Calculated properties

At the r²SCAN level, the (11-20) surface of Ga2NAs in P3m1 (3.6 Å film) shows a surface energy of 0.12 J m-2. At the r²SCAN level, Ir1 P1 Sr1 in P2₁3 shows a magnetic moment per atom of 0.00 μB/atom.